Computed values

Ba2Po3 in #2 | r2SCAN+rVV10 | Vzz at the Ba nucleus 6.02 ×10²¹ V/m² | electric field gradient asymmetry η at the barium nucleus 0.10 | Ba quadrupolar coupling constant CQ (absolute value) 34.3 MHz | Ba NQR frequency ν_NQR (highest line) 17.2 MHz
SnIn3O6 in #148, compare: mixture | RPBE | DFT-RPBE band gap energy Eg 0.00 eV
Ag2PtMg6 in #164 | DFT (r2SCAN) | intraband plasma frequency 6.91 eV | Fermi velocity vF (rms) 10.7 ×10⁵ m/s | ρ0λ product 11.3 ×10⁻¹⁶ Ω m² | minimum plasma energy ħω_p 6.57 eV | maximum plasma frequency 7.08 eV | figure of merit ρλ along the optimal transport axis 11.0 ×10⁻¹⁶ Ω m²
CrCsP2Se7 in #5 | r2SCAN+rVV10 | hole mass 8° off the a-axis 3.8 m₀ | m* of holes at 8° from the normal to (001) 9.9 m₀ | hole effective mass along [010] 11 m₀
Mo2Ta2O11 in #166, conduction-band electrons | HSE06 + spin-orbit coupling | thermopower S with 1e+18 carriers/cm³ at 300 K -463 μV K⁻¹ | thermopower S with 1e+19 carriers/cm³ at 300 K -269 μV K⁻¹ | thermopower S with 1e+20 carriers/cm³ at 300 K -108 μV K⁻¹ | thermopower S with 1e+21 carriers/cm³ at 300 K -39 μV K⁻¹
Pd4CdSc in #216 | optB88-vdW | average DOS within approximately ±0.2 eV of the Fermi level 0.408 states/eV per atom
AsS5F in #1 | r2SCAN+rVV10 and r2SCAN | electron polaron coupling constant α 0.549 | electron polaron stabilization energy 15 meV | electron effective mass including polaronic renormalisation 0.73 m₀ | hole Fröhlich coupling constant 0.563 | polaron binding energy Ep (holes) 16 meV | polaron mass for holes 0.81 m₀
Bi3In4N in #215 | DFT-PBEsol (remark: doubtful: the cell and its end members may not have kept one structure) | energy of mixing ΔE_mix (reference states: InN and InBi, both in space group F-43m) 191.2 meV per atom
CaSbAs in #63 | r2SCAN+rVV10 | Re(ε) at 633 nm -8.0 | optical dielectric constant (imaginary part, 633 nm) 9.0
AuCuSb3 in #188 | DFT (r2SCAN) | unscreened intraband plasma energy 5.88 eV | minimum Drude plasma frequency over polarization directions 5.71 eV | lowest plasmon frequency 15.29 eV | −ε1/ε2 at 633 nm 1.2 | total solar absorptance of an opaque surface 22 % | luminous transmittance of a 10 nm thick film 21 %
ZrHf7O16 in #2 | DFT (r2SCAN) | formation energy -3.79 eV atom⁻¹
Pt5Ag4 in I4/mmm | DFT (r2SCAN) | density of states at the Fermi energy including spin-orbit interaction 0.55 per eV per atom